Computed values

Q: What does DFT (r2SCAN) give for 4H-zinc sulfide (remark: signs depend on the cell's orientation)?
A: The electrons' part of the Pockels coefficient (r33) is -1.54 pm/V, the electrons' part of the Pockels coefficient (r13) is 0.68 pm/V and the electrons' part of the Pockels coefficient (r51) is 0.68 pm/V.

Q: What does DFT (r2SCAN) give for Y3NaSiS7 [P63, #173] (remark: signs depend on the cell's orientation)?
A: The electrons' part of the Pockels coefficient (r13) is 0.05 pm/V, the electrons' part of the Pockels coefficient (r33) is -0.54 pm/V, the electrons' part of the Pockels coefficient (r51) is 0.05 pm/V and the electrons' part of the Pockels coefficient (r41) is 0.00 pm/V.

Task: estimate the DFT (r2SCAN) result for TiCu2Ag2S4 [I-42m, #121] (remark: signs depend on the cell's orientation).
Answer: electrons' part of the Pockels coefficient (r63) -3.01 pm/V and electrons' part of the Pockels coefficient (r41) -3.18 pm/V

Q: What does r2SCAN and r2SCAN+rVV10 give for AuCaSrSb [F-43m, #216] (remark: signs depend on the cell's orientation)?
A: The electrons' part of the Pockels coefficient (r41) is 0.75 pm/V.

Q: What does DFT (r2SCAN) give for Y2WO6 (yttrium oxytungstate) [P212121, #19] (remark: signs depend on the cell's orientation)?
A: The electrons' part of the Pockels coefficient (r63) is 0.13 pm/V, the electrons' part of the Pockels coefficient (r41) is 0.13 pm/V and the electrons' part of the Pockels coefficient (r52) is 0.13 pm/V.

Q: What does r2SCAN and r2SCAN+rVV10 give for NbCu3Te2Se2 [Cmm2, #35] (remark: signs depend on the cell's orientation)?
A: The electrons' part of the Pockels coefficient (r51) is -1.89 pm/V, the electrons' part of the Pockels coefficient (r13) is -1.75 pm/V, the electrons' part of the Pockels coefficient (r33) is 1.26 pm/V, the electrons' part of the Pockels coefficient (r23) is 0.86 pm/V and the electrons' part of the Pockels coefficient (r42) is 0.85 pm/V.

Q: What does DFT (r2SCAN) give for SnYF7 [P21, #4] (remark: signs depend on the cell's orientation)?
A: The electrons' part of the Pockels coefficient (r32) is 0.07 pm/V, the electrons' part of the Pockels coefficient (r22) is -0.10 pm/V, the electrons' part of the Pockels coefficient (r43) is 0.07 pm/V, the electrons' part of the Pockels coefficient (r52) is 0.04 pm/V, the electrons' part of the Pockels coefficient (r12) is 0.02 pm/V and the electrons' part of the Pockels coefficient (r61) is 0.02 pm/V.

Q: What does r2SCAN and r2SCAN+rVV10 give for MgZn2Te3 [Cc] (remark: signs depend on the cell's orientation)?
A: The electrons' part of the Pockels coefficient (r33) is 3.54 pm/V, the electrons' part of the Pockels coefficient (r11) is -2.39 pm/V, the electrons' part of the Pockels coefficient (r62) is 2.39 pm/V, the electrons' part of the Pockels coefficient (r21) is 2.40 pm/V, the electrons' part of the Pockels coefficient (r42) is -1.71 pm/V and the electrons' part of the Pockels coefficient (r23) is -1.73 pm/V.

Q: What does DFT (r2SCAN) give for K3VO10S2 [P21, #4] (remark: signs depend on the cell's orientation)?
A: The electrons' part of the Pockels coefficient (r22) is -1.85 pm/V, the electrons' part of the Pockels coefficient (r32) is 0.04 pm/V, the electrons' part of the Pockels coefficient (r41) is -0.31 pm/V, the electrons' part of the Pockels coefficient (r63) is -0.29 pm/V, the electrons' part of the Pockels coefficient (r43) is 0.04 pm/V and the electrons' part of the Pockels coefficient (r52) is -0.30 pm/V.